First-principles data

1. ScPt₂ [I4₁/amd, no. 141]: DFT (r2SCAN) density of electronic states at ε_F 0.35 per eV per atom
2. Mn₃FeCr₂(PO₄)₆ [P1, no. 1]: r²SCAN+U formation energy -2.3 eV per atom
3. LaOs₂ [P6₃/mmc, no. 194]: DFT (r2SCAN) ε_2 at 3 eV excluding the intraband (Drude) term 21, ε_2 at 5 eV excluding the intraband (Drude) term 11
4. Y₂MgPd₂ [P4/mbm, no. 127]: DFT (r2SCAN) ε_2 at 0.5 eV excluding the intraband (Drude) term 78, ε_2 at 0.75 eV excluding the intraband (Drude) term 51, ε_2 at 1 eV excluding the intraband (Drude) term 45, ε_2 at 1.25 eV excluding the intraband (Drude) term 27, ε_2 at 1.5 eV excluding the intraband (Drude) term 18, ε_2 at 2 eV excluding the intraband (Drude) term 12
5. InAl₅P₆ [C222, no. 21], fixed InAl₅As₆ cell: DD-RSH-CAM theoretical band gap 2.7 eV
6. LiSr₃TaO₆ [R3̄c, no. 167]: HSE06, with a core hole HSE06 range of O 1s core-level binding energies over all sites 0.00 eV
7. Y₂Co₂SiC [Immm, no. 71]: DFT (r2SCAN) V_zz at the Y nucleus 7.31 ×10²¹ V/m², (V_xx − V_yy)/V_zz at the Y site 0.96, V_zz at the Co nucleus -5.35 ×10²¹ V/m², (V_xx − V_yy)/V_zz at the Co site 0.29, size of the Co NMR quadrupolar coupling C_Q 54.4 MHz, highest NQR transition frequency for Co 11.6 MHz
8. Pb₃ZnS₄ [P4̄3m, no. 215]: DFT (PBEsol) V/N 30 A^3/atom
9. RbSc₅Te₄Se₄ [Cm, no. 8], +1.2% biaxial strain parallel to (001): CHGNet 0.3.0+D3(BJ) (machine-learned potential) V/N 27 A^3/atom
10. V₆CrGa [Amm2, no. 38]: DFT (r2SCAN) Ga 4p PDOS per atom integrated over occupied states 2.8, mean energy of the filled gallium 4p states measured from the Fermi level -2.96 eV
11. MnCoSn₄ [I4/m, no. 87]: DFT (r2SCAN) average atomic basin volume of manganese from Bader analysis 14.1 Å3, average atomic basin volume of cobalt from Bader analysis 14.5 Å3, average atomic basin volume of tin from Bader analysis 23.2 Å3
12. Rb2PoI6 [I4/m]: r²SCAN+rVV10 average atomic basin volume of rubidium from Bader analysis 31.8 Å3, average atomic basin volume of polonium from Bader analysis 24.0 Å3, average atomic basin volume of iodine from Bader analysis 51.0 Å3
13. Pt₅PbSi [P4/mmm, no. 123]: r²SCAN + spin-orbit coupling (remark: The undoped crystal's own electrons and holes change the coefficient by 10 μV/K or more up to 10²¹ per cm³ at 300 K, up to 10²¹ at 600 K and up to 10²¹ at 900 K, and the second set's often at heavier doping and lower temperature too. Those values, of which some even have their sign reversed, hang on the overlap, and on giving electrons and holes the same relaxation time. HSE06 gives these bands no gap) S (undoped, 300 K) -5 μV/K, S (undoped, 600 K) -8 μV/K, S (undoped, 900 K) -10 μV/K
14. Hf3Rh4 [R-3]: DFT (r2SCAN) CIELAB lightness L* 74, CIE 1976 a* coordinate 3, color parameter b* 3, chroma C* 4
15. K₂NaAcBr₆ [P2₁/c, no. 14]: r²SCAN+rVV10 size of the Na NMR quadrupolar coupling C_Q 0.379 MHz, highest NQR transition frequency for Na 0.199 MHz, V_zz at the Ac nucleus -2.99 ×10²¹ V/m², (V_xx − V_yy)/V_zz at the Ac site 0.43
16. Na₄Tl₃AgO₈ [C2/m, no. 12]: DFT (r2SCAN) O 2p PDOS per atom integrated over occupied states 5.0, barycentre of the filled part of the O 2p band referenced to the valence band edge E_v -1.88 eV
17. Co₆NiAs₄ [P6̄m2, no. 187]: DFT (r2SCAN) magnetic ordering (Curie) temperature 204 K, magnetic transition temperature from mean-field theory (MFT) 301 K, Weiss temperature 301 K, magnon bandwidth W 321 meV
18. rhombohedral NaRhO₂ (0001)/orthorhombic CaSO₄ (001) junction: r²SCAN+rVV10 separation work 0.250 J/m^2, d_min (film–substrate) 2.30 Å, interface dipole Δ 0.511 eV
19. FeCo₃Ge [Cmcm, no. 63], (001) slab, 7.9 Å slab: DFT (PBEsol) magnetic moment per atom 1.3 Bohr magnetons per atom
20. Zr₅Cr [Cmmm, no. 65]: hybrid DFT (HSE06) theoretical band gap 0.0 eV
21. GaAs, Feᵢ migration, q=+1, unpaired electrons: 3: DFT (r2SCAN) (remark: The search reached its limit of time before it had tried every likely hop, so a lower path is likelier than usual) migration barrier in all three dimensions 0.39 eV
22. GaAl2As2Sb [Imm2], (010) surface, 6.2 Å film: hybrid DFT (HSE06) E_vac − E_VBM 5.0 eV
23. rhombohedral Sb (0001)/tetragonal Cu₂CdSiTe₄ (110) junction: r²SCAN+rVV10 d_min (film–substrate) 2.55 Å, interface dipole Δ -0.30 eV
24. WSiGe [Cmmm, no. 65]: LAK average DOS within approximately ±0.4 eV of the Fermi level 0.134 states/eV per atom